formula  space group  theory  absorption cross section per unit volume of a small sphere in water from 400 to 700 nm [μm²/μm³]  absorption cross section per unit volume of a small sphere in water from 700 to 1350 nm [μm²/μm³]
NiPdAs  #129  DFT-r2SCAN  17  8.5
BiU3N4  #123  DFT-r2SCAN  13  5.9
Ba3Al2Ge3  #63  DFT-r2SCAN  10  3.4
ScZrAg  #12  DFT-r2SCAN  16  4.1
AgAu4Zn8  #25  DFT-r2SCAN  14  2.6
BaCaMg2In2  #164  DFT-r2SCAN  19  6.9
HfPd6Zn5  #65  DFT-r2SCAN  15  5.6
Y8GaP3Se4  #166  DFT-r2SCAN  14  13
La4Bi2SbP  P2/m  r2SCAN+rVV10  11  5.3
Sr3Pd2Ga4  #12  DFT-r2SCAN  33  7.1
VRh2Al3  #123  DFT-r2SCAN  15  5.1
CaAg2Al  Pnma  DFT-r2SCAN  20  4.1
RhPdCuSb  F-43m  DFT-r2SCAN  22  8.8
PdIn2Sn2  I41/amd  DFT-r2SCAN  9.6  2.6
Ni6CuGa5  #65  DFT-r2SCAN  24  8.0
Sc2MnIn  P4/mmm  DFT-r2SCAN  17  8.4
Zr3NiPt2Zn3  P-62m  DFT-r2SCAN  15  5.1
ThWB4  #65  DFT-r2SCAN  11  5.3
Ag6Zn5  #12  DFT-r2SCAN  13  2.4
ZrAl3-type Pd3Tl  -  DFT-r2SCAN  19  3.2
Zn2GaSn  #122  DFT-r2SCAN  9.4  2.6
PtAu2In6  #71  DFT-r2SCAN  13  3.8
Sc2Pd6Al  #166  DFT-r2SCAN  13  5.4
CrPd2Pt  #123  DFT-r2SCAN  18  3.1
SrNiGe  #12  DFT-r2SCAN  25  7.3
ScHfSe3  #12  DFT-r2SCAN  7.1  15
Sr3Zn4  #71  DFT-r2SCAN  41  5.7
LaNiSiH  #129  DFT-r2SCAN  20  11
RhIr4  R-3m  DFT-r2SCAN  6.7  1.8
V2MnRu  Fm-3m  DFT-r2SCAN  11  4.3
YbNiCu4  #216  DFT-r2SCAN  21  4.3
Sc3Ir  #62  DFT-r2SCAN  16  6.1